Computed values

| Formula | Space group | Case | Theory | Remark | Formation energy with the Fermi level at midgap [eV] |
|---|---|---|---|---|---|
| magnesium cadmium zinc telluride (MgCd2ZnTe4) | I-4 | Li_Cd defect, site 2c at 0 0.5 0.25, in the growth that favours it most | r2SCAN+rVV10 with HSE06 band edges | - | 0.12 |
| SnS2 | R-3m | Ga on Sn's site, site 6c at 0 0 0.44, in the growth that favours it most | r2SCAN+rVV10 with HSE06 band edges | - | 1.10 |
| FeSi4As4 | P1 | Ge on As's site, site 1a at 0.33 0.23 0.77, in the growth that favours it most | r2SCAN with HSE06 band edges | further charges may be stable | 0.91 |
| BeSiAsP | Cc | Al on Be's site, in the growth that favours it most | r2SCAN with HSE06 band edges | - | 0.45 |
| FeSi2 | Cmce | Ga on Si's site, site 16g at 0.13 0.23 0.45, in the growth that favours it most | r2SCAN with HSE06 band edges | - | 0.33 |
| ordered Mg0.2Cd0.8Te | I-4m2 | Vac_Cd defect, site 4e at 0 0 0.2, in the growth that favours it most | r2SCAN+rVV10 with HSE06 band edges | further charges may be stable | 1.20 |
| YPSe3S | P-1 | Ho_Y defect, in the growth that favours it most | r2SCAN+rVV10 with HSE06 band edges | - | 0.04 |
| cadmium sulfide (CdS) | P63mc | O_S defect, site 2b at 1/3 2/3 0.44, in the growth that favours it most | r2SCAN+rVV10 with HSE06 band edges | - | 0.51 |